According to r²SCAN+rVV10, Tl2PaPuS4 in P2/m, #10 has an average QTAIM charge of Tl of 0.57 e, an average QTAIM charge of Pa of 2.10 e, an average QTAIM charge of Pu of 1.66 e and an average QTAIM charge of S of -1.23 e.
At the r²SCAN shifted to the HSE06 gap level, RbNaZrO3 in C2/c, #15 shows a refractive index n along [100] at λ = 589 nm of 1.73, a refractive index at 589 nm for light polarized along c of 1.79 and a refractive index along the b axis at 589 nm of 1.82.
At the r²SCAN+U level, BaCo(SeO3)2 in Pnma, #62 shows an average volume per atom of 15 Å^3/atom.
At the PET-MAD-S 1.6 (machine-learned potential) level, Pt2AgSn4 in R-3m, #166 shows an elastic constant C44 of 24.58 GPa, a polycrystalline Poisson's ratio ν (Hill average) of 0.348, a polycrystalline P-wave velocity of 3.383 km/s, a S-wave velocity of the polycrystalline material of 1.633 km/s and a Debye temperature from elastic constants of 194.1 K.